DFT results

Calculations on monoclinic Sr2ZrSnO6 (P21/c) with DFT-r2SCAN yield an rms vibrational amplitude of strontium along a single axis at T = 0 K of 0.041 Å, an rms vibrational amplitude of zirconium along a single axis at T = 0 K of 0.031 Å, an rms vibrational amplitude of tin along a single axis at T = 0 K of 0.028 Å and an rms vibrational amplitude of oxygen along a single axis at T = 0 K of 0.059 Å.

Calculations on monoclinic MgV2O4 (Cm) with r2SCAN+U yield an rms vibrational amplitude of magnesium along a single axis at T = 0 K of 0.048 Å, an rms vibrational amplitude of vanadium along a single axis at T = 0 K of 0.038 Å and an rms vibrational amplitude of oxygen along a single axis at T = 0 K of 0.053 Å.

With r2SCAN+rVV10, we obtain for Cs4BiSbCl12 (I41/amd) an rms vibrational amplitude of cesium along a single axis at T = 0 K of 0.051 Å, an rms vibrational amplitude of bismuth along a single axis at T = 0 K of 0.039 Å, an rms vibrational amplitude of antimony along a single axis at T = 0 K of 0.042 Å and an rms vibrational amplitude of chlorine along a single axis at T = 0 K of 0.067 Å.

With DFT-r2SCAN, we obtain for orthorhombic AgGaO2 (Pna21) an rms vibrational amplitude of silver along a single axis at T = 0 K of 0.052 Å, an rms vibrational amplitude of gallium along a single axis at T = 0 K of 0.040 Å and an rms vibrational amplitude of oxygen along a single axis at T = 0 K of 0.060 Å.

Calculations on Sr3SbBO3 (P63/mmc) with DFT-r2SCAN yield an rms vibrational amplitude of strontium along a single axis at T = 0 K of 0.042 Å, an rms vibrational amplitude of antimony along a single axis at T = 0 K of 0.039 Å, an rms vibrational amplitude of boron along a single axis at T = 0 K of 0.053 Å and an rms vibrational amplitude of oxygen along a single axis at T = 0 K of 0.061 Å.

Calculations on CaTiTeO6 (P-31c) with DFT-r2SCAN yield an rms vibrational amplitude of calcium along a single axis at T = 0 K of 0.049 Å, an rms vibrational amplitude of titanium along a single axis at T = 0 K of 0.042 Å, an rms vibrational amplitude of tellurium along a single axis at T = 0 K of 0.030 Å and an rms vibrational amplitude of oxygen along a single axis at T = 0 K of 0.055 Å.

With DFT-r2SCAN, we obtain for orthorhombic InBF4 (Pnma) an rms vibrational amplitude of indium along a single axis at T = 0 K of 0.060 Å, an rms vibrational amplitude of boron along a single axis at T = 0 K of 0.071 Å and an rms vibrational amplitude of fluorine along a single axis at T = 0 K of 0.092 Å.

With DFT-r2SCAN, we obtain for orthorhombic TaO2 (Pbca) an rms vibrational amplitude of tantalum along a single axis at T = 0 K of 0.026 Å and an rms vibrational amplitude of oxygen along a single axis at T = 0 K of 0.053 Å.